Calculated properties

At the WC level, TiMn₂Al [P4/mmm] shows a volume of the conventional unit cell of 51.26 Å³ and a number of atoms in the cell of 4.
At the r²SCAN+rVV10 level, TiAuAl₂ [P4/mmm] shows a volume of the conventional unit cell (Z = 1) of 62.36 Å³.
According to PET-OMat-S (machine-learned potential), C15 ZrMn₂ [Fd3̄m] has a volume of the conventional unit cell of 346.8 Å³ and a number of atoms in the cell of 24.
At the hybrid DFT (HSE06) level, CsCuMoO₄ [F4̄3m] shows a volume of the conventional unit cell (28 atoms) of 651.6 Å³ and a volume per atom of 23.27 Å³.
At the DFT (PBEsol) level, Cs2CdSnCl6 [Fm-3m] shows a volume of the conventional unit cell (Z = 4) of 1232 Å³.
At the r²SCAN+rVV10 level, La6SbAs3Se2 [C2/m] shows a volume of the conventional unit cell (24 atoms) of 716.9 Å³.
According to EAM (force field), Pt₂Pd₅ [C2/m] has a volume of the conventional unit cell of 204.9 Å³ and a number of atoms in the cell of 14.
According to DFT (PBEsol), Na3LiNb4O12 [R3] has a volume of the conventional unit cell (hexagonal axes) of 699.9 Å³ and a number of formula units Z of 3.
According to DFT (r2SCAN), TiRh₂Zn [P4/mmm] has a volume of the conventional unit cell (4 atoms) of 55.76 Å³.
At the DFT (PBEsol) level, CaHf3S6 [C2/m] shows a volume of the conventional unit cell of 435.4 Å³ and a number of atoms in the cell of 20.
According to DFT (r2SCAN), CaCu₄Ga [P6̄m2] has a volume of the conventional unit cell of 91.86 Å³, a number of atoms in the cell of 6 and a volume per atom of 15.31 Å³.
According to DFT (PBEsol), Ba₄Hf₂ZrTiS₁₂ [I4mm] has a volume of the conventional unit cell of 949.5 Å³, a number of formula units Z of 2 and a volume per atom of 23.74 Å³.